DFT results

Within r²SCAN with HSE06 band edges, the crystalline Ti3TaC4/a-HfO2 interface, interfacial oxygen 2 nm⁻² (remark: a learned potential made the glass; doubtful) is found to have a hole barrier of 4.393 eV.
Within r²SCAN+rVV10 with HSE06 band edges, CsPbF3(100) contacted by Fe3Al2Si4(010) (remark: this method failed a lab check: a barrier's change between two metals on one substrate) is found to have a hole barrier of 0.65 eV.
Within r²SCAN with hybrid band edges, a-Y0.8Ga0.2O1.5 on GaN (remark: a learned potential made the glass) is found to have a hole barrier of 1.163 eV.
the Ir3Au/a-HfO2 interface was studied in r²SCAN with HSE06 band edges (remark: a learned potential made the glass; doubtful), where its hole barrier equals 3.183 eV.
the Cd/a-ZrO2 interface was studied in r²SCAN with HSE06 band edges (remark: a learned potential made the glass; doubtful), where its hole barrier equals 4.114 eV.
crystalline VN on amorphous ZrO2 with 2 O/nm² between them was studied in r²SCAN with HSE06 band edges (remark: a learned potential made the glass; doubtful), where its hole barrier equals 3.446 eV.
the crystalline HfTaC2/a-Al2O3 interface, interfacial oxygen 4.5 nm⁻² was studied in r²SCAN with HSE06 band edges (remark: a learned potential made the glass; doubtful), where its hole barrier equals 4.377 eV.
a-AlSmO3 on 4H-SiC was studied in r²SCAN with hybrid band edges (remark: a learned potential made the glass; 4f levels left out), where its hole barrier equals 2.36 eV.